Computed values

* FO3Tc [P21/c], at 300 kelvin: r2SCAN+rVV10 lattice thermal conductivity along the a axis within a single 100 nm grain 0.91 W/mK, intragrain lattice thermal conductivity along c for a grain size of 100 nm 1.7 W/mK
* InGa2Sb3 [Cc], at 300 K: r2SCAN+rVV10 lattice thermal conductivity along the a axis within a single 100 nm grain 5.0 W/mK, intragranular κ_lat along the b axis (grain size 100 nm) 4.3 W/mK, intragrain lattice thermal conductivity along c for a grain size of 100 nm 4.8 W/mK
* low cordierite Al4Mg2O18Si5, at 600 kelvin: DFT (r2SCAN) lattice thermal conductivity along the a axis within a single 100 nm grain 2.6 W/mK, intragranular κ_lat along the b axis (grain size 100 nm) 2.7 W/mK, intragrain lattice thermal conductivity along c for a grain size of 100 nm 3.5 W/mK
* O6Ta2Ti [P42/mnm], at 300 kelvin: r2SCAN+U lattice thermal conductivity along the a axis within a single 100 nm grain 5.8 W/mK, intragranular κ_lat along the b axis (grain size 100 nm) 5.8 W/mK, intragrain lattice thermal conductivity along c for a grain size of 100 nm 4.2 W/mK
* AsCuTe3 [Cmc21], at 300 kelvin: r2SCAN+rVV10 lattice thermal conductivity along the a axis within a single 100 nm grain 1.2 W/mK, intragranular κ_lat along the b axis (grain size 100 nm) 0.48 W/mK, intragrain lattice thermal conductivity along c for a grain size of 100 nm 0.55 W/mK
* Cu2GeS4Sr [P3221], at 300 kelvin: DFT (r2SCAN) lattice thermal conductivity along the a axis within a single 100 nm grain 1.2 W/mK, intragranular κ_lat along the b axis (grain size 100 nm) 1.2 W/mK, intragrain lattice thermal conductivity along c for a grain size of 100 nm 1.1 W/mK
* Cs2Li2TiO4 [P-1], at 300 K: DFT (r2SCAN) lattice thermal conductivity along the a axis within a single 100 nm grain 1.0 W/mK, intragranular κ_lat along the b axis (grain size 100 nm) 1.0 W/mK, intragrain lattice thermal conductivity along c for a grain size of 100 nm 0.72 W/mK
* Co3CuS8Sn2 [Imm2], at 300 kelvin: DFT (r2SCAN) (remark: metallic, and in good metals electrons carry most of the heat; the lattice part leaves out scattering by electrons, so may be too high) lattice thermal conductivity along the a axis within a single 100 nm grain 3.4 W/mK, intragranular κ_lat along the b axis (grain size 100 nm) 3.5 W/mK, intragrain lattice thermal conductivity along c for a grain size of 100 nm 3.0 W/mK